According to r2SCAN+U, Li4CoTeO6 (C2) has a mean linear thermal expansion at 300 K in the full quasi-harmonic approximation by r2SCAN+U of 19.8 10⁻⁶/K and a share of the positive part of the expansion at 300 K that modes with a negative Grüneisen parameter cancel, by r2SCAN+U of 2 %.
At the r2SCAN level, triclinic Ni<sub>13</sub>Pd<sub>2</sub> (21-3) (P-1, #2) shows a work function of 4.7 eV.
At the r2SCAN level, tetragonal TaMoCrC (P4/nmm, #129) shows a volume of 13 Å³/atom.
According to BLYP, orthorhombic WIr<sub>5</sub> (Amm2, #38) (remark: doubtful: it includes the strain energy of another functional's geometry) has a formation energy of -0.1 eV/atom.
According to r2SCAN+rVV10 shifted to the HSE06 gap, triclinic C<sub>14</sub>H<sub>14</sub>N<sub>2</sub>NiO<sub>5</sub>S<sub>2</sub> (P-1, #2) has a refractive index at long wavelengths of 1.79, an electronic permittivity of 3.19, a refractive index at 589 nm of 1.83, a birefringence at long wavelengths of 0.251, a birefringence at 589 nm of 0.294 and a Abbe number of 25.
At the r2SCAN+rVV10 level, orthorhombic La<sub>3</sub>Sb<sub>2</sub>S (Immm, #71) shows a colour CIELAB (L*) of 64, a colour CIELAB (a*) of 0.00, a colour CIELAB (b*) of -2 and a colour CIELAB (C*) of 2.
According to r2SCAN, rhombohedral MgS (R3m, #160) has an elastic constant (C11) of 90.8 GPa, an elastic constant (C12) of 49.8 GPa, an elastic constant (C13) of 41.8 GPa, an elastic constant (C33) of 91.2 GPa, an elastic constant (C44) of 19.5 GPa and an elastic constant (C14) of 2.1 GPa.
At the r2SCAN+D3(BJ) level, BeS (P-3m1) shows a hole mass (harmonic mean over directions) of 0.809 m_e.
At the r2SCAN level, rock-salt MnO (Fm-3m) shows a formation energy of -1.9 eV/atom. When it is measured, the formation enthalpy is -385.1 kJ/mol (cubic, 298 K).
According to r2SCAN+rVV10 shifted to the HSE06 gap, C5H16ClN2O4PPd (P-1) has an onset of direct absorption at 1 per μm of 4.91 eV, a calculated onset above band gap of 0.90 eV, an onset of direct absorption at 10 per μm of 5.98 eV, a direct absorption at 589 nm of 0.00 per μm and an efficiency of an ideal solar cell 0.5 μm thick by direct absorption of 0.0 %.
According to r2SCAN+rVV10, monoclinic SnH<sub>2</sub>I<sub>2</sub> (C2/m, #12) has an energy above hull of 65 meV/atom, a cohesive energy of 2.46 eV/atom, a density of 3.87 g/cm³ and a formation energy with spin-orbit coupling of -0.240 eV/atom.
According to r2SCAN, Pr<sub>2</sub>Ru<sub>2</sub>O<sub>7</sub> pyrochlore has a field gradient Vzz (Ru) of -17.8 ×10²¹ V/m², a field gradient's asymmetry (Ru) of 0.04, a quadrupole coupling size (Ru) of 198 MHz and a highest NQR line (Ru) of 59.3 MHz.